First-principles data

| Crystal | Symmetry | System | Theory | Remark | Mean electron mass [m_e] |
|---|---|---|---|---|---|
| thallium bismuth oxide (TlBiO2) | C2/c | - | r²SCAN+rVV10 | - | 0.33 |
| GaAmTeO6 | P-31c | - | r2SCAN | - | 14.00 |
| rubidium magnesium molybdenum fluoride (RbMgMoF6) | Imma | - | r²SCAN+U | - | 1.00 |
| magnesium zinc oxide (Mg2ZnO3) | I4/mmm | (100)-plane biaxial strain: +0.5% | LDA | - | 0.29 |
| manganese bromide (MnBr2) | R-3m | - | r²SCAN+U+rVV10 | - | 1.60 |
| InGaPAs | Pm | - | PBEsol | doubtful: the gap is so narrow that the bands may be inverted | 0.03 |
| LiSrBi | P63/mmc | - | AM05 | doubtful | 0.05 |
| sodium plutonium oxide (Na4PuO4) | C2/m | - | r2SCAN | - | 0.96 |